Simulation summary

formula & symmetry & method & result \\
\hline
LiGaSe2 & R3m & PBEsol & unit-cell volume (hexagonal axes, Z = 3) 274.8 Å³; volume per atom 22.90 Å³ \\
orthorhombic Sr4HfMn3O12 & Cmmm & PBE+U & unit-cell volume (40 atoms) 492.4 Å³ \\
tetragonal MgCr2O4 (magnesium chromite) & I41/amd & PBEsol & unit-cell volume 284.7 Å³; number of atoms in the cell 28; volume per atom 10.17 Å³ \\
orthorhombic Cs4HFI2 & Cmmm & SevenNet-0 (machine-learned potential) & unit-cell volume 758.5 Å³; number of formula units Z 2; volume per atom 47.41 Å³ \\
tetragonal VW4Pb & P4/nmm & r2SCAN & unit-cell volume (12 atoms) 215.8 Å³ \\
monoclinic SiGe3N4 & Pm & HSE06 & unit-cell volume 112.2 Å³; number of formula units Z 1 \\
tetragonal CuSn5O6 & P4mm & rev-vdW-DF2 & unit-cell volume (Z = 1) 205.8 Å³ \\
MgZnO2 & R-3m & PBE & unit-cell volume (hexagonal axes) 118.7 Å³; number of atoms in the cell 12 \\
rhombohedral V2Te3 & R-3 & PET-OMat-S (machine-learned potential) & unit-cell volume (hexagonal axes) 751.5 Å³; number of formula units Z 6 \\
hexagonal Sr3MnN3 & P63/m & r2SCAN & unit-cell volume 267.1 Å³; number of atoms in the cell 14; volume per atom 19.08 Å³ \\
stannite-type CuMn2InSe4 & I-42m & SevenNet-0 (machine-learned potential) & unit-cell volume 410.3 Å³; number of formula units Z 2 \\
BiS2 & C2/m & PBE+D3(BJ) & unit-cell volume 556.3 Å³; number of atoms in the cell 24 \\
LuTaO4 & P-4m2 & revPBE & unit-cell volume (6 atoms) 70.26 Å³; volume per atom 11.71 Å³ \\
tetragonal ScNbO4 (scandium niobate) & P-4m2 & SevenNet-0 (machine-learned potential) & unit-cell volume 64.42 Å³; number of atoms in the cell 6 \\
Gd2Zr2O7 & P21/c & r2SCAN & unit-cell volume 605.0 Å³; number of atoms in the cell 44 \\
LaV2B2 & I4/mmm & PBEsol & unit-cell volume 149.6 Å³; number of formula units Z 2 \\